formula  symmetry  method  remark  result
Ti₅Si₃(101̄0) (P6₃/mcm) on top of MgNb₂O₆(110) (Pbcn)  -  r2SCAN+rVV10  this method failed a lab check: work of separation  work of separation per unit area 3.33 J/m2
Be₂C(111) (Fm3̄m)/ScN(100) (Fm3̄m) interface  -  r2SCAN+rVV10 with HSE06 band edges  -  valence band lineup (film measured from the substrate) 0.53 eV; conduction band lineup (film measured from the substrate) 1.52 eV
orthorhombic indium rhodium oxide InRh₃O₆  Cmmm, #65  DFT-r2SCAN  -  distance between the nearest rhodium and oxygen atoms 1.94 angstrom; distance between the nearest indium and oxygen atoms 2.19 angstrom
monoclinic rubidium thallium neptunium chloride RbTl₂NpCl₈  P2/m, #10  r2SCAN+rVV10  -  average Bader volume per Rb atom 28.3 Å³; average Bader volume per Tl atom 28.7 Å³; average Bader volume per Np atom 18.2 Å³; average Bader volume per Cl atom 32.1 Å³